compound & symmetry & method & result \\
\hline
RaYb2Mn2O7 & I4/mmm & r²SCAN+U & energy above hull 87 meV/atom; states at Fermi level 0.81 per eV per atom; unenhanced Sommerfeld coefficient 22.8 mJ/(mol K²); density 8.80 g/cm³ \\
CuSe2 & Pa-3 & r2SCAN & energy above hull 9 meV/atom; cohesive energy 3.11 eV/atom; states at Fermi level 0.57 per eV per atom; unenhanced Sommerfeld coefficient 4.02 mJ/(mol K²); density 6.38 g/cm³ \\
Y3Mn2Ge7 & Cmmm & r2SCAN & energy above hull 111 meV/atom; cohesive energy 4.31 eV/atom; states at Fermi level 0.43 per eV per atom; unenhanced Sommerfeld coefficient 12.2 mJ/(mol K²); density 6.35 g/cm³ \\
LaAuZn & P63/mmc & r2SCAN & energy above hull 0.0 meV/atom; cohesive energy 3.67 eV/atom; states at Fermi level 0.63 per eV per atom; unenhanced Sommerfeld coefficient 4.44 mJ/(mol K²); density 9.55 g/cm³; formation energy with spin-orbit coupling -0.750 eV/atom \\